Crystal & Space group & Method & Result \\
\hline
Zn₉Mn₃(PO₄)₈ & P1̄ & r²SCAN+U & m*_h,a 19 m_0; hole effective mass along a direction 17° from [011̄] 44 m_0 \\
K3Sc3US8 & R-3m & r²SCAN+rVV10 & effective hole mass parallel to the ab plane 12 m_0 \\
C₃H₇NO₂S & P2₁/c & r²SCAN+rVV10 & hole eff. mass (c direction) 4.7 m_0; m_h* along b 16 m_0 \\
C₁₆H₁₄N₂O & P1̄ & r²SCAN+rVV10 & hole effective mass m_h* at 7° from the (001) normal 9.8 m_0; valence-band hole effective mass at an angle of 18° to the reciprocal axis a* 14 m_0; effective mass of holes at 17° to the b-axis 34 m_0 \\
Rb₄K₂SbAs & P6̄m2 & r²SCAN+rVV10 & effective hole mass parallel to the ab plane 2.8 m_0; hole eff. mass (c direction) 3.4 m_0 \\
Sr₄N₂IF & R3̄m & r2SCAN & effective hole mass parallel to the ab plane 9.9 m_0 \\
HgCd4Se5 & R3m & r²SCAN+rVV10 & effective hole mass parallel to the ab plane 0.64 m_0; hole eff. mass (c direction) 13 m_0 \\
xanthiosite (Ni₃(AsO₄)₂) & P2₁/c & r²SCAN+U & hole effective mass at 7° from the a axis 4.8 m_0; hole effective mass m_h* at 7° from the (001) normal 10 m_0 \\
RhF₆ & Pnma & r²SCAN+rVV10 & hole eff. mass (c direction) 25 m_0; m_h* along b 27 m_0; m*_h,a 34 m_0 \\
CeAg₂Br₈ & C2/m & r²SCAN+rVV10 & valence-band hole effective mass at an angle of 3° to the reciprocal axis a* 1.0 m_0; effective mass of holes at 3° to the c-axis 3.3 m_0; m_h* along b 4.0 m_0 \\
K₃NS₂O₆·H₂O & P1̄ & r2SCAN & m_h* along [101] 9.1 m_0 \\
C₄H₁₀AuO₂PSe₂ & Iba2 & r²SCAN+rVV10 & hole eff. mass (c direction) 0.21 m_0; m*_h,a 3.2 m_0 \\
(C₁₂H₁₄N₂)Br₂ & P1̄ & r²SCAN+rVV10 & m_h* along [11̄0] 2.1 m_0 \\
CaSc2PaS6 & R3 & r2SCAN & hole eff. mass (c direction) 47 m_0 \\
K11Cd2Sb5 & P-1 & r²SCAN+rVV10 & hole effective mass along a direction 25° from [111] 7.3 m_0; hole effective mass along a direction 17° from [11̄1] 8.4 m_0; hole effective mass along a direction 11° from [101̄] 22 m_0 \\
C₂₀H₂₆N₄NiO₈ & P1̄ & r²SCAN+rVV10 & hole effective mass at 4° from the a axis 2.6 m_0; hole effective mass at 4° from the normal to the ac plane 15 m_0 \\